Simulation summary

formula  space group  case  theory  V/N [Å³ per atom]
NaAg4Br5  I4/mmm  (001) biaxial strain, ε = +1.6%  vdW-DF-C09  23.7